Calculated properties

| Compound | Space group | Case | Theory | Remark | Result |
|---|---|---|---|---|---|
| SnNb2O6(1 0 0) surface | C2/c | against: water | r²SCAN+rVV10 | - | surface semilocal ionisation energy 5.26 eV; surface semilocal electron affinity 3.38 eV |
| C14H14MnN2O5S2 | C2/c | - | r²SCAN+rVV10 | - | electrons per atom (filled shells, C 2p) 2.5; band centre from the valence band top (filled shells, C 2p) -6.51 eV; electrons per atom (filled shells, O 2p) 4.8; band centre from the valence band top (filled shells, O 2p) -4.95 eV; electrons per atom (filled shells, S 3p) 3.8; band centre from the valence band top (filled shells, S 3p) -4.09 eV |
| Cs2TlLaBr6 | P21/c | - | r²SCAN+rVV10 | - | field gradient Vzz (Cs) -2.19 ×10²¹ V/m²; field gradient's asymmetry (Cs) 0.74; quadrupole coupling size (Cs) 0.181 MHz; highest NQR line (Cs) 0.037 MHz; field gradient Vzz (Tl) 3.78 ×10²¹ V/m²; field gradient's asymmetry (Tl) 0.32 |
| titanium monoselenide (10-10)/rhombohedral indium monoselenide (0001) stack | - | - | r²SCAN+rVV10 | this method failed a lab check: work of separation | work of separation 0.269 J/m² |
| RbPuH2Cl8 | P-1 | - | r²SCAN+rVV10 | - | site moments (Pu) 3.15 μB |
| Ba3V2O8 | R-3m | - | r²SCAN | without LO-TO splitting | highest zone-center phonon frequency 872 cm-1 |
| TlSrGeCl5 | C2/c | - | r²SCAN+rVV10 | - | nearest neighbours (Ge–Cl) 2.36 Å; nearest neighbours (Sr–Cl) 2.81 Å; nearest neighbours (Tl–Cl) 3.00 Å |
| MgInGaS4 | I-4 | - | r²SCAN | - | vibrational free energy (50 K) 41 meV/atom; vibrational free energy (100 K) 38 meV/atom; vibrational free energy (200 K) 22 meV/atom; vibrational free energy (298 K) -3 meV/atom; vibrational free energy (600 K) -122 meV/atom; vibrational free energy (1000 K) -337 meV/atom |
| AuGa2 | Fm-3m | - | r²SCAN | - | elastic constant (C11) 105 GPa; elastic constant (C12) 80.3 GPa; elastic constant (C44) 25.3 GPa |
| Zr4CuZn | P4/mcc | - | r²SCAN | - | interband ε2 (0.5 eV) 100; interband ε2 (0.75 eV) 62; interband ε2 (1 eV) 49; interband ε2 (1.25 eV) 44; interband ε2 (1.5 eV) 33; interband ε2 (2 eV) 18 |
| C4H2Cl2N4O2 | C2/c | H vacancy, Wyckoff site 8f, x = 0.1, y = 0.07, z = 0.01 | r²SCAN+rVV10 with HSE06 band edges | - | zero phonon line (hole capture at charge 0) 1.94 eV; relaxation energy (hole capture at charge 0) 2.39 eV |
| BaLa2O2(01-12) surface | P-3m1 | - | r²SCAN | - | work function 2.5 eV |
| Ba2Sb2O2Se3 | C2/m | electrons | HSE06 + spin-orbit coupling | - | Seebeck coefficient at 900 K (doping 1e+18 per cm³) -644 μV/K; Seebeck coefficient at 900 K (doping 1e+19 per cm³) -446 μV/K; Seebeck coefficient at 900 K (doping 1e+20 per cm³) -247 μV/K; Seebeck coefficient at 900 K (doping 1e+21 per cm³) -46 μV/K |
| RbIn(SeO3)2 | Pnma | - | r²SCAN | - | electrons per atom (filled shells, Rb 4p) 6.0; band centre from the valence band top (filled shells, Rb 4p) -8.32 eV; electrons per atom (filled shells, In 5s) 0.5; band centre from the valence band top (filled shells, In 5s) -5.52 eV; electrons per atom (filled shells, In 5p) 0.8; band centre from the valence band top (filled shells, In 5p) -4.12 eV |
| SrMg2Sb2 | P-3m1 | - | r²SCAN and r²SCAN+rVV10 | - | static dielectric constant 14 |
| Ti5Nb5P6 | Amm2 | - | r²SCAN | - | interband ε2 (3 eV) 17; interband ε2 (5 eV) 11 |
| Y2AsTe | R-3m | - | PET-OMat-S (machine-learned potential) | - | volume 27 Å³/atom |
| Y3NiGe3 | C2/m | - | r²SCAN | - | electrons per atom (filled shells, Ge 4p) 3.0; band centre from the Fermi level (filled shells, Ge 4p) -2.69 eV |
| Hf2Sn3S4Se6 | P3m1 | - | r²SCAN+rVV10 | - | mean electron effective mass 0.51 m_e |
| LaRhPdGe2 | P4/nmm | - | r²SCAN | - | nearest neighbours (Rh–Ge) 2.44 Å; nearest neighbours (Pd–Ge) 2.56 Å; nearest neighbours (La–Ge) 3.26 Å |
| ordered YSc0.5In0.5N2 | Cmmm | at 7.5 GPa | PBEsol on HSE06 bands + spin-orbit coupling | doubtful | electron mobility at 300 K (mean over directions) 326.0 cm²/(V s); hole mobility at 300 K (mean over directions) 99.69 cm²/(V s) |
| K2BiInS4 | P2/c | - | the study of doping limits (r²SCAN+rVV10, against HSE06's band edges) | - | p-type doping limit above the valence-band top 0.30 eV; n-type doping limit below the conduction-band bottom 0.83 eV; higher doping limit 0.83 eV |
| Mg2Zr2Ir3 | R-3m | - | r²SCAN | - | mean Bader basin volume (Mg) 6.5 Å³; mean Bader basin volume (Zr) 13.5 Å³; mean Bader basin volume (Ir) 29.7 Å³ |
| Nb6BiSb | Pm-3 | - | PET-OMAD-S (machine-learned potential) | - | shear modulus (Hill average) 74.24 GPa; Young's modulus (Hill average) 193.4 GPa; highest zone-centre vibration of the computed cell 224.3 cm⁻¹; energy of mixing from Nb3Sb and Nb3Bi in the Pm-3n structure 1.192 meV/atom; Poisson's ratio (Hill average) 0.302; longitudinal speed of sound in a polycrystal 5.108 km/s |